Calculated properties

r2SCAN meta-GGA gives CrNb₂Pt₉ (space group P4/mmm, #123) (remark: metallic, and in good metals electrons carry most of the heat) a K/μ of 2.39, a longitudinal speed of sound of 4.67 km/s, a shear wave velocity of 2.42 km/s, an average acoustic velocity of 2.71 km/s, a T_D of 324 K and a minimum lattice thermal conductivity of 0.85 W/mK.
r2SCAN meta-GGA predicts that Ca₂MgO₃ (space group Immm, #71) has a K/μ of 1.46, a longitudinal speed of sound of 8.43 km/s, a shear wave velocity of 5.05 km/s, an average acoustic velocity of 5.58 km/s, a T_D of 719 K and a minimum lattice thermal conductivity of 1.9 W/mK.